With r²SCAN+rVV10, we obtain for ThSr3Na2S6 in C2/m a distance to the next valence band of 0.00 eV.
With r2SCAN meta-GGA, we obtain for NbMn4Ru in F-43m an electrons per atom (filled shells, Nb 4d) of 4.4, a band centre from the Fermi level (filled shells, Nb 4d) of -2.41 eV, an electrons per atom (filled shells, Mn 3d) of 5.7, a band centre from the Fermi level (filled shells, Mn 3d) of -2.79 eV, an electrons per atom (filled shells, Ru 4d) of 7.4 and a band centre from the Fermi level (filled shells, Ru 4d) of -2.47 eV.
Calculations on the Al2O3/Nb3Ir interface with r²SCAN with HSE06 band edges (remark: a learned potential made the glass; doubtful) yield a hole barrier of 4.343 eV.
Calculations on Si2CGe in P3m1 (+1.6% biaxial strain in the (0001) plane) with HSEsol+SOC yield a density of states within about 0.2 eV of the Fermi level of 0.124 states/eV per atom.
Calculations on ordered HgSe0.5S0.5 in P-4m2 with PET-OMat-S (machine-learned potential) yield a volume of 28.9 Å³ per atom.
Calculations on VBiO4 in Ama2 with r2SCAN meta-GGA yield an energy of formation of -1.96 eV per atom.
Calculations on Sb-121 Mossbauer data on ZrYSb in P4/nmm with r²SCAN+rVV10 yield an isomer shift against InSb (Sb) of 2.18 mm/s, a quadrupole coupling (Sb) of 0.04 mm/s, a field gradient Vzz (Sb) of -0.101 ×10²¹ V/m² and a field gradient's asymmetry (Sb) of 0.00.
With r²SCAN+rVV10, we obtain for a tetragonal Si3Ge(112) [diamond structure (110)]/cubic La2O3(110) stack a work of separation of 1.94 J/m², a shortest distance across of 1.69 Å and an interface dipole of 3.53 eV.